First-principles data

Crystal	Symmetry	System	Theory	Result	experiment
CrPuS3	#62	-	r2SCAN meta-GGA	calculated energy gap including spin-orbit interaction 0.00 eV	-
Zn0.125Mg0.875GeAs2	I-42d	random alloy	HSE06 hybrid DFT	calculated energy gap including spin-orbit interaction 1.34 eV; calculated bowing parameter b of the energy gap 0.56 eV	-
Ba2Pt7Al12	P-6	-	r2SCAN meta-GGA	calculated energy gap including spin-orbit interaction 0.00 eV	-
Zr2Rh5Sb	#55	-	HSE06 hybrid DFT	calculated energy gap including spin-orbit interaction 0.00 eV	-
Ti5P2Te4	#166	-	HSE06 hybrid DFT	calculated energy gap including spin-orbit interaction 0.00 eV	-
half-Heusler MgCuSb	-	-	HSE06 hybrid DFT	calculated energy gap including spin-orbit interaction 0.00 eV	-
CeTh3N4	#65	-	r2SCAN meta-GGA	calculated energy gap including spin-orbit interaction 0.00 eV	-
FeTa3S6	#182	-	r2SCAN meta-GGA	calculated energy gap including spin-orbit interaction 0.00 eV	band gap = 0 eV (metallic, no gap)